Simulation summary

crystal, symmetry, functional, remark, net magnetic moment [μB per formula unit]
CaAlSiN₃, "Cc, no. 9", HSE06, -, 0.00
Ba₂UAs₃, "C2/m, no. 12", r²SCAN+rVV10, -, 0.00
Mg(ClO₄)₂·4H₂O, "C2/m, no. 12", r²SCAN+D3, -, 0.00
Mg2Cd3Co3O8, Pm, PBE+U, not the ground state, 8.99
NbCoNiAl, F-43m, HSE06, other calculations of this phase find no net moment, 2.49
KB₃O₅, "P2₁2₁2₁, no. 19", r²SCAN+rVV10, -, 0.00
RbCu₂(SO₄)₂(OH)·H₂O, "Cm, no. 8", r2SCAN, -, 0.00
cubic GaAs, -, HSE06, -, 0.00
Hg2As3Cl, C2/c, r²SCAN+rVV10, -, 0.00
LaOsSbO₆, "P312, no. 149", r2SCAN, another spin order may be lower, 2.00
MgMnTi₂O₆, "R3, no. 146", r²SCAN+U, -, 0.00
PbCu₄Au₃O₁₂, "Im-3, no. 204", r²SCAN+U, -, 0.00
WMo₂O₆, "P-31m, no. 162", r2SCAN, -, 0.00
CoSn, Pm-3m, MS2, another spin order may be lower, 0.96
FeCoPd4Ni10, C2/m, HSE06, another spin order may be lower, 14.63
Sr₄PtO₆, "R-3c, no. 167", r2SCAN, -, 0.00
Cu₈In₇AlSe₈S₈, "C2, no. 5", r²SCANh, -, 0.00
WIBr₂, "Cc, no. 9", r²SCAN+U, -, 0.00
SrSi₂, "P4₃32, no. 212", r²SCAN+rVV10, -, 0.00
Mn₂Co₂Al₇, "C2/m, no. 12", r2SCAN, -, 0.00
vacancy-ordered double perovskite Cs₂ZrBr₆, "Fm-3m, no. 225", r2SCAN, -, 0.00
Ba₂Cd₂Bi₂Te, "R-3m, no. 166", PBE, -, 0.00
FeMg₆Ge₂, "P-62m, no. 189", r2SCAN, "doubtful: the run may have ended in a false, metastable or unconverged electronic or spin state; another spin order may be lower", 2.05
RuFeCoGa, "F-43m, no. 216", r²SCAN-L, -, 4.57